{"compound": "Ba4Bi2O", "space_group": "I4/mmm", "method": "r2SCAN+rVV10", "bulk modulus [GPa]": 37}
{"compound": "Cr2V3N3", "space_group": "I4/mmm", "method": "r²SCAN", "bulk modulus [GPa]": 218}
{"compound": "wurtzite CdSe", "space_group": "P63mc", "experimental value": "bulk modulus = 53 GPa", "method": "MS2", "bulk modulus [GPa]": 51}
{"compound": "ZrSiAs", "space_group": "P4/nmm", "method": "r²SCAN", "bulk modulus [GPa]": 126}
{"compound": "Hf3O", "space_group": "R-3c", "method": "GGA-PBEsol", "bulk modulus [GPa]": 159}
{"compound": "Si2BP", "space_group": "P2221", "method": "r2SCAN+rVV10", "bulk modulus [GPa]": 122}
{"compound": "ScMgIr2", "space_group": "Fm-3m", "method": "r²SCAN", "bulk modulus [GPa]": 169}
{"compound": "Gd2B4O9", "space_group": "P-1", "method": "r²SCAN", "bulk modulus [GPa]": 159}
{"compound": "ZrNi5Si", "space_group": "P4/mmm", "method": "r²SCAN", "bulk modulus [GPa]": 186}
{"compound": "Na2LiMgB6C6", "space_group": "P312", "method": "GGA-PBEsol", "bulk modulus [GPa]": 138}
{"compound": "Ba2LaGaS5", "space_group": "P-1", "method": "r2SCAN+rVV10", "bulk modulus [GPa]": 40}
{"compound": "YbBiO2", "space_group": "R-3m", "method": "MACE-MPA-0 (machine-learned potential)", "bulk modulus [GPa]": 93}
{"compound": "Ba2SrAu2", "space_group": "P4/mbm", "method": "r²SCAN", "bulk modulus [GPa]": 27}
{"compound": "Y8SiAs4S3", "space_group": "R-3m", "method": "r²SCAN", "bulk modulus [GPa]": 84}
{"compound": "SnAs", "space_group": "I4mm", "method": "r2SCAN+rVV10", "bulk modulus [GPa]": 61}
{"compound": "Na2CaSnSTe3", "space_group": "Cm", "method": "GGA-PBEsol", "bulk modulus [GPa]": 14}
{"compound": "ScPtSi3", "space_group": "P2/m", "method": "r²SCAN", "bulk modulus [GPa]": 132}
{"compound": "Y2CoCu", "space_group": "Amm2", "method": "r²SCAN", "bulk modulus [GPa]": 67}
{"compound": "C8H8Cl2CoN4", "space_group": "I4122", "method": "r2SCAN+rVV10", "bulk modulus [GPa]": 22}
{"compound": "As", "space_group": "R-3m", "method": "r²SCAN", "bulk modulus [GPa]": 20}
{"compound": "Nb4O5", "space_group": "P42/nmc", "method": "r²SCAN", "bulk modulus [GPa]": 247}
{"compound": "tetragonal BiOBr", "space_group": "P4/nmm", "method": "r2SCAN+rVV10", "bulk modulus [GPa]": 44}
{"compound": "Mg4Zn2S3Te3", "space_group": "P3m1", "method": "PET-OMat-S+D3(BJ) (machine-learned potential)", "bulk modulus [GPa]": 51}
{"compound": "Ba8Ag5Au", "space_group": "I-4", "method": "r²SCAN", "bulk modulus [GPa]": 19}